First-principles data

At the r2SCAN level, VPt$_7$Ge$_2$ (space group I4/mmm, #139) shows a calculated band gap of 0.00 eV.
At the r2SCAN+SOC level, hole-type charge carriers in ordered Bi$_2$Te$_{0.5}$S$_{2.5}$ (space group C2/m, #12) (remark: The undoped crystal's own electrons and holes change the coefficient by 10 μV/K or more up to 10¹⁸ per cm³ at 300 K, up to 10²⁰ at 600 K and up to 10²⁰ at 900 K, and the second set's often at heavier doping and lower temperature too. Those values, of which some even have their sign reversed, hang on the gap, and on giving electrons and holes the same relaxation time. r2SCAN usually makes a gap too narrow. HSE06 gives these bands a gap of 0.33 eV) shows a Seebeck coefficient at 600 K (doping 1e+18 per cm³) of -128 μV/K, a Seebeck coefficient at 600 K (doping 1e+19 per cm³) of 20 μV/K, a Seebeck coefficient at 600 K (doping 1e+20 per cm³) of 232 μV/K and a Seebeck coefficient at 600 K (doping 1e+21 per cm³) of 91 μV/K.
At the r2SCAN+U level, Na$_2$Fe$_3$Cl$_8$ (space group R$\bar{3}$, #148) shows an elastic constant (C15) of 0.0 GPa.
According to r2SCAN+rVV10, YSi$_2$(001) [I4$_1$/amd] on NaErS$_2$(10$\bar{1}$4) [R$\bar{3}$m] (remark: this method failed a lab check: work of separation) has a work of separation of 0.69 J/m².
At the r2SCAN level, Rb$_2$TiO$_3$ (space group Cmce, #64) (T = 300 K) shows a median speed (heat carriers along the best direction) of 2.0 km/s and a median lifetime (heat carriers along the best direction) of 1.1 ps.
At the r2SCAN level, Y$_3$MgPt$_{12}$ (space group P4/mmm, #123) (remark: metallic, and in good metals electrons carry most of the heat) shows a bulk over shear modulus of 2.55, a longitudinal sound speed of 4.21 km/s, a transverse sound speed of 2.13 km/s, a mean sound speed of 2.39 km/s, a Debye temperature of 279 K and a minimum lattice thermal conductivity of 0.72 W/(m K).
At the r2SCAN level, Hf3Ru3GeAs2 (space group P-62m) shows a bulk modulus of 210 GPa.
At the r2SCAN level, Ca$_4$LaMg$_5$ (space group P4/mmm, #123) shows a calculated band gap of 0.00 eV.
According to HSE06+SOC, hole-type charge carriers in Lu$_2$MgGe$_2$ (space group P4/mbm, #127) has a highest power factor over relaxation time (300 K) of 0.23 ×10¹⁰ W/(m K² s), a highest power factor over relaxation time (600 K) of 0.58 ×10¹⁰ W/(m K² s) and a highest power factor over relaxation time (900 K) of 0.91 ×10¹⁰ W/(m K² s).
At the r2SCAN level, Y$_3$ScC$_2$Se$_2$ (space group P3m1, #156) shows a nearest neighbours (Sc–C) of 2.45 Å, a nearest neighbours (Y–C) of 2.51 Å, a nearest neighbours (Sc–Se) of 2.80 Å and a nearest neighbours (Y–Se) of 2.93 Å.
According to PBEsol+D3, the (100) BaMgBiF surface (space group P4/nmm, #129) (d$_{slab}$ = 13.9 Å) has a surface electron affinity of 1.90 eV.
According to HSE06, a neutral Zr vacancy (site 1 of 2) in Zr4InC2Se (space group P-6m2) (32-atom cell) has a density of states within about 0.4 eV of the Fermi level of 0.248 states/eV per atom.
According to r2SCAN, YHfCu (space group I4/mmm, #139) has a field gradient Vzz (Cu) of 4.35 ×10²¹ V/m², a field gradient's asymmetry (Cu) of 0.00, a quadrupole coupling size (Cu) of 23.1 MHz and a highest NQR line (Cu) of 11.6 MHz.
At the r2SCAN level, W 4f in WAl$_5$ (space group P6$_3$22, #182) (reference: tungsten, in space group 229) shows a binding energy from the Fermi level of 30.79 eV, a binding energy shift of -0.61 eV, an initial state part of the shift of -0.45 eV and a screening part of the shift of -0.16 eV.
According to r2SCAN-L, InGa$_5$Se$_5$S (space group Cm, #8) has a mean electron mass of 0.15 m_e.
At the LDA+SOC level, ordered Cs$_{0.5}$K$_{1.5}$In$_3$ (space group I4mm, #107) (remark: doubtful: the cell and its end members may not have kept one structure) shows an energy of mixing from Cs2In3 and K2In3 in the I4/mmm structure of 8.122 meV/atom.